Calculated properties

- Ag2HgGeTe2S2 (space group C2), Hg vacancy, defect formation energy minimized over growth conditions: r2SCAN+rVV10 with HSE06 band edges formation energy with Fermi level in mid gap 0.94 eV
- MgSeO4 (space group Cmcm), H interstitial defect, equilibrated with the crystal's decomposition phases: r2SCAN with HSE06 band edges formation energy with Fermi level in mid gap 1.23 eV
- ordered Mg0.75Zn0.25O (space group Pmmm), N incorporated on the O sublattice, Wyckoff position 2s (0.5, 0, 0.24), growth conditions most favorable for the defect: r2SCAN with HSE06 band edges formation energy with Fermi level in mid gap 2.56 eV
- BaP4Te2 (space group Pnma), C on P's site, site 8d at 0.07 0.01 0.46, in the growth that favours it most: r2SCAN+rVV10 with HSE06 band edges formation energy with Fermi level in mid gap 1.69 eV
- fluorite CaF2, F vacancy, defect formation energy minimized over growth conditions: r2SCAN with HSE06 band edges formation energy with Fermi level in mid gap -2.04 eV
- monoclinic Cu2SiS3 (space group Cc), Si on Cu's site, site 4a at 0 0.09 0, in the growth that favours it most: r2SCAN with HSE06 band edges (remark: further charges may be stable) formation energy with Fermi level in mid gap 3.10 eV
- LuY3O6 (space group C2), Zr incorporated on the Lu sublattice, Wyckoff position 2a at (0, 0.5, 0), chemical potentials most favourable to the defect: r2SCAN with HSE06 band edges formation energy with Fermi level in mid gap -1.52 eV
- double perovskite Sr2InTaO6, Ta on the In site, defect formation energy minimized over growth conditions: r2SCAN with HSE06 band edges (remark: further charges may be stable) formation energy with Fermi level in mid gap -1.06 eV
- BaPt2S3 (space group P4_12_12), H interstitial defect, defect formation energy minimized over growth conditions: r2SCAN with HSE06 band edges formation energy with Fermi level in mid gap 1.58 eV
- SrMgP3O2N5 (space group P2_1/c), Li incorporated on the Sr sublattice, defect formation energy minimized over growth conditions: r2SCAN with HSE06 band edges (remark: further charges may be stable) formation energy with Fermi level in mid gap 0.76 eV
- MgSiP2 (space group Pna2_1), Si on the Mg site, defect formation energy minimized over growth conditions: r2SCAN with HSE06 band edges (remark: further charges may be stable) formation energy with Fermi level in mid gap 1.28 eV
- SnB2O3F2 (space group P31m), F interstitial, defect formation energy minimized over growth conditions: r2SCAN+rVV10 with HSE06 band edges formation energy with Fermi level in mid gap 1.12 eV